{"compound": "V2Co12P7", "space_group": "P-6", "method": "r²SCAN", "total magnetic moment per atom [μB/atom]": 0.62}